Computed values

Task: estimate the r²SCAN result for VFeGaC [P-3m1] (remark: metallic, and in good metals electrons carry most of the heat).
Answer: Pugh's ratio B/G 1.59, vl 6.95 km/s, transverse acoustic velocity 4.07 km/s, average speed of sound 4.51 km/s, characteristic Debye temperature Θ 599 K and κ_min 1.7 W/m·K

Q: What does r²SCAN give for Sm2Ta2O7Cl2 [C2/m]?
A: The Pugh's ratio B/G is 2.24, the vl is 5.52 km/s, the transverse acoustic velocity is 2.92 km/s, the average speed of sound is 3.26 km/s, the characteristic Debye temperature Θ is 399 K and the κ_min is 1.1 W/m·K.

Task: estimate the r²SCAN result for BiMg2HfO6 [R3].
Answer: Pugh's ratio B/G 1.80, vl 5.74 km/s, transverse acoustic velocity 3.25 km/s, average speed of sound 3.61 km/s, characteristic Debye temperature Θ 470 K and κ_min 1.3 W/m·K

Task: estimate the r²SCAN result for Y2Ti4O11 [C2/c].
Answer: Pugh's ratio B/G 2.24, vl 7.15 km/s, transverse acoustic velocity 3.79 km/s, average speed of sound 4.23 km/s, characteristic Debye temperature Θ 556 K and κ_min 1.6 W/m·K

Q: What does r²SCAN give for Ga4SiO8 [C2/m]?
A: The Pugh's ratio B/G is 2.08, the vl is 7.57 km/s, the transverse acoustic velocity is 4.10 km/s, the average speed of sound is 4.57 km/s, the characteristic Debye temperature Θ is 623 K and the κ_min is 1.8 W/m·K.

Q: What does r²SCAN give for HfFe2B2 [I4/mmm] (remark: metallic, and in good metals electrons carry most of the heat)?
A: The Pugh's ratio B/G is 1.60, the vl is 6.54 km/s, the transverse acoustic velocity is 3.82 km/s, the average speed of sound is 4.24 km/s, the characteristic Debye temperature Θ is 577 K and the κ_min is 1.7 W/m·K.

Task: estimate the r²SCAN result for Ba2AuGa3Al4 [P-4m2] (remark: metallic, and in good metals electrons carry most of the heat).
Answer: Pugh's ratio B/G 1.98, vl 4.12 km/s, transverse acoustic velocity 2.26 km/s, average speed of sound 2.52 km/s, characteristic Debye temperature Θ 265 K and κ_min 0.60 W/m·K

Task: estimate the r²SCAN result for TaO(AsO4) [Pnma].
Answer: Pugh's ratio B/G 2.77, vl 5.99 km/s, transverse acoustic velocity 2.96 km/s, average speed of sound 3.32 km/s, characteristic Debye temperature Θ 394 K and κ_min 1.1 W/m·K

Task: estimate the r²SCAN result for Yb2WO6 [P2/c].
Answer: Pugh's ratio B/G 2.08, vl 5.38 km/s, transverse acoustic velocity 2.91 km/s, average speed of sound 3.25 km/s, characteristic Debye temperature Θ 423 K and κ_min 1.2 W/m·K

Q: What does r²SCAN give for Sr4Zn3Ga [Pmm2] (remark: metallic, and in good metals electrons carry most of the heat)?
A: The Pugh's ratio B/G is 2.14, the vl is 3.36 km/s, the transverse acoustic velocity is 1.80 km/s, the average speed of sound is 2.01 km/s, the characteristic Debye temperature Θ is 190 K and the κ_min is 0.39 W/m·K.

Task: estimate the r2SCAN+U result for Ca2FeO3Cl [P4/nmm].
Answer: Pugh's ratio B/G 1.54, vl 6.00 km/s, transverse acoustic velocity 3.54 km/s, average speed of sound 3.92 km/s, characteristic Debye temperature Θ 479 K and κ_min 1.2 W/m·K

Task: estimate the r²SCAN result for beta-platinic oxide [Pnnm].
Answer: Pugh's ratio B/G 2.39, vl 5.61 km/s, transverse acoustic velocity 2.91 km/s, average speed of sound 3.26 km/s, characteristic Debye temperature Θ 440 K and κ_min 1.3 W/m·K

Task: estimate the r2SCAN+rVV10 result for BiSbSe3 [Pnma].
Answer: Pugh's ratio B/G 2.82, vl 2.62 km/s, transverse acoustic velocity 1.29 km/s, average speed of sound 1.45 km/s, characteristic Debye temperature Θ 139 K and κ_min 0.30 W/m·K

Q: What does r²SCAN give for La2Fe2Si2C [C2/m] (remark: metallic, and in good metals electrons carry most of the heat)?
A: The Pugh's ratio B/G is 1.58, the vl is 5.01 km/s, the transverse acoustic velocity is 2.94 km/s, the average speed of sound is 3.25 km/s, the characteristic Debye temperature Θ is 367 K and the κ_min is 0.87 W/m·K.

Task: estimate the r2SCAN+U result for manganese(III) hydrogen diphosphate (MnHP2O7) [P2_1/c].
Answer: Pugh's ratio B/G 1.07, vl 5.35 km/s, transverse acoustic velocity 3.45 km/s, average speed of sound 3.79 km/s, characteristic Debye temperature Θ 504 K and κ_min 1.4 W/m·K

Q: What does r²SCAN give for YNi4Au8 [I4/mmm] (remark: metallic, and in good metals electrons carry most of the heat)?
A: The Pugh's ratio B/G is 3.36, the vl is 3.64 km/s, the transverse acoustic velocity is 1.68 km/s, the average speed of sound is 1.89 km/s, the characteristic Debye temperature Θ is 222 K and the κ_min is 0.61 W/m·K.